First-principles data

Ti2NiPd (Pmm2); r2SCAN; formation energy -0.4 eV per atom
ErHP4O12 (P21/c); r2SCAN (remark: 4f levels left out); calculated band gap Eg 6.5 eV
hexagonal Mo1 S1 Se1 (P-6m2, no. 187); HSE06 + spin-orbit coupling; undoped a-axis Seebeck coefficient at 600 K -264 μV/K; undoped a-axis Seebeck coefficient at 900 K -187 μV/K; Seebeck coefficient Sc of the undoped material at 600 K 1008 μV/K; Seebeck coefficient Sc of the undoped material at 900 K 701 μV/K
Cu2ScTe3 (P21/m); r²SCAN+rVV10; scandium electric field gradient (Vzz) 0.28 ×10²¹ V/m²; asymmetry parameter of the electric field gradient at Sc 0.77; magnitude of the Sc quadrupole coupling constant 1.46 MHz; highest-frequency Sc NQR line 0.293 MHz
monoclinic Mg-Sn-Bi compound Mg4SnBi (C2/m, no. 12); r2SCAN; Mg–Sn nearest-neighbor distance 2.91 angstrom; Mg–Bi nearest-neighbor distance 3.02 angstrom
rhombohedral ordered In0.5Al0.5Sb (R3m, no. 160); r²SCAN+rVV10 and r²SCAN; hole Fröhlich coupling constant 0.128; polaron binding energy Ep (holes) 3.4 meV; effective mass of the hole polaron 0.28 m_0; mean longitudinal optical phonon energy 27 meV
rhombohedral calcium tin oxide (CaSnO3) (R-3, no. 148), O_i defect; r²SCAN with HSE06 band edges (remark: further charges may be stable); number of unpaired electrons in the +3 charge state 1; number of unpaired electrons in the +1 charge state 1; number of unpaired electrons in the 0 charge state 0.00; number of unpaired electrons in the -1 charge state 1; number of unpaired electrons in the -2 charge state 0.00
monoclinic As1 Cd2 P3 Sn2 (C2, no. 5); r²SCAN+rVV10; stiffness coefficient c44 39.4 GPa; stiffness coefficient c55 26.2 GPa; stiffness coefficient c66 40.8 GPa; stiffness coefficient c15 -11.4 GPa; stiffness coefficient c25 0.4 GPa; stiffness coefficient c35 9.9 GPa
PdPtAg10 (C2/m); MS1; formation energy 0.0 eV per atom
hexagonal Ta2N (P-31m, no. 162), N vacancy migration, path: the easiest; r²SCAN on a learned potential's paths; migration energy 2.92 eV
rhombohedral As1 O6 Sb1 Sc2 (R3m, no. 160), +1.6% biaxial strain in the (10-10) plane; HSE06; calculated band gap Eg 5.1 eV
rhombohedral cesium praseodymium actinium oxide (Cs4PrAc3O8) (R-3m, no. 166); HSE06 (remark: 4f levels left out); calculated band gap with SOC 3.41 eV
monoclinic scandium vanadium oxide (ScVO4) (P2/c, no. 13); r2SCAN; Pugh's ratio B/G 3.57; longitudinal wave velocity 7.08 km s⁻¹; transverse speed of sound 3.20 km s⁻¹; mean acoustic wave velocity 3.61 km s⁻¹; Debye characteristic temperature 495 K; κ_min 1.6 W/mK
monoclinic Ba-Pt-Ag compound Ba3Pt2Ag4 (C2/m, no. 12); r2SCAN; maximum ρλ over the transport axes 57.0 ×10⁻¹⁶ Ω m²
orthorhombic nickel palladium antimonide (NiPd2Sb2) (Ibam, no. 72); HSE06; calculated band gap Eg 0.0 eV
orthorhombic lanthanum gold oxide (LaAuO3) (Pbcm, no. 57); r2SCAN; incompressibility 116 GPa
YSc2MgGa4 (R-3m); r2SCAN; mean Bader basin volume V_Bader of Y 16.1 Å³; mean Bader basin volume V_Bader of Sc 12.8 Å³; mean Bader basin volume V_Bader of Mg 6.5 Å³; mean Bader basin volume V_Bader of Ga 27.5 Å³
tetragonal barium cobalt iridium arsenide (BaCoIrAs2) (I-4m2, no. 119); r2SCAN; barium electric field gradient (Vzz) -7.99 ×10²¹ V/m²; asymmetry parameter of the electric field gradient at Ba 0.01; magnitude of the Ba quadrupole coupling constant 45.6 MHz; highest-frequency Ba NQR line 22.8 MHz
orthorhombic tungsten aluminum oxide (WAlO4) (Cmmm, no. 65), +2.4% biaxial strain in the (010) plane; HSE06; density of states N(E) averaged over approximately EF ± 0.2 eV 0.062 states/eV per atom; E_strained − E_unstrained 21.13 meV/atom; average in-plane stress (σxx + σyy)/2 (tensile > 0) 13.53 GPa
orthorhombic Au1 I1 Te2 (Pmma, no. 51), electron transport; r²SCAN + spin-orbit coupling (remark: The undoped crystal's own electrons and holes change the coefficient by 10 μV/K or more up to 10²⁰ per cm³ at 300 K, up to 10²¹ at 600 K and up to 10²¹ at 900 K, and the second set's often at heavier doping and lower temperature too. Those values, of which some even have their sign reversed, hang on the overlap, and on giving electrons and holes the same relaxation time. r2SCAN can close a real gap. HSE06 gives these bands no gap); Seebeck coefficient α for a doping density of 1e+18/cm³ at 300 K 1 μV/K; Seebeck coefficient α for a doping density of 1e+19/cm³ at 300 K 0 μV/K; Seebeck coefficient α for a doping density of 1e+20/cm³ at 300 K -6 μV/K; Seebeck coefficient α for a doping density of 1e+21/cm³ at 300 K -21 μV/K
orthorhombic Ba1 Cu1 Sc1 Se2 Te1 (Cmcm, no. 63); r²SCAN + spin-orbit coupling (remark: The undoped crystal's own electrons and holes change the coefficient by 10 μV/K or more up to 10¹⁸ per cm³ at 600 K and up to 10¹⁹ at 900 K, and the second set's often at heavier doping and lower temperature too. Those values hang on the gap, and on giving electrons and holes the same relaxation time. r2SCAN usually makes a gap too narrow. HSE06 gives these bands a gap of 0.93 eV); undoped a-axis Seebeck coefficient at 300 K 236 μV/K; undoped a-axis Seebeck coefficient at 600 K 86 μV/K; undoped a-axis Seebeck coefficient at 900 K 29 μV/K; thermoelectric power of the undoped crystal parallel to the b axis at 300 K -222 μV/K; thermoelectric power of the undoped crystal parallel to the b axis at 600 K -244 μV/K; thermoelectric power of the undoped crystal parallel to the b axis at 900 K -221 μV/K
orthorhombic Ag-Au compound AgAu (Pmmn, no. 59); r2SCAN; mean atoms-in-molecules (AIM) charge on Ag 0.17 e; mean atoms-in-molecules (AIM) charge on Au -0.17 e
monoclinic thallium calcium niobium oxide (Tl2CaNb2O7) (C2/m, no. 12); r²SCAN+rVV10; me* along a 0.38 m_0; me* along b 0.43 m_0
rhombohedral As1 B6 (R-3m, no. 166); r2SCAN; crystal density 3.60 g/cc; formation energy with respect to competing phases -180 meV/atom; cohesive energy (E_coh) 5.93 eV per atom [measured: density 3.58 g/cm³ (rhombohedral)]
monoclinic scandium plutonium iodide (ScPuI4) (P2/m, no. 10); r²SCAN+rVV10; net magnetic moment μ 0.0 μ_B/atom
monoclinic Cu2 Mg1 S3 Se1 Si1 (Cm, no. 8); LDA; formation energy -0.7 eV per atom
tetragonal F2 Fe2 O1 Se2 Sr2 (I4/mmm, no. 139); r2SCAN; square root of the c-axis mean-square displacement (MSD) of Se at 298 K 0.088 angstrom; root-mean-square displacement of selenium perpendicular to the c axis at 298 K 0.090 angstrom; square root of the c-axis mean-square displacement (MSD) of F at 298 K 0.107 angstrom; root-mean-square displacement of fluorine perpendicular to the c axis at 298 K 0.096 angstrom
rhombohedral zinc indium titanium oxide (ZnIn2TiO6) (R3, no. 146); PBEsol; ε(0) 22
Bi2GaTaO7 (Imma); r2SCAN; mean atoms-in-molecules (AIM) charge on Bi 2.02 e; mean atoms-in-molecules (AIM) charge on Ga 2.02 e; mean atoms-in-molecules (AIM) charge on Ta 3.03 e; mean atoms-in-molecules (AIM) charge on O -1.30 e
lead tin selenide (PbSnSe2), 2D slab; HSE06; calculated largest eigenvalue gap in the neighborhood of the Fermi level 1.265 eV; calculated energy separation between the highest filled and lowest empty states 1.265 eV
tetragonal F2 Kr1 (P4_2/mnm, no. 136), at 4 GPa; PBEsol+D3(BJ); ΔH relative to I4/mmm 39.63 meV/atom
tetragonal V-Rh compound V8Rh (I4/mmm, no. 139); r2SCAN; magnetisation μ0M 0.040 T; electron spin polarisation at εF -9 %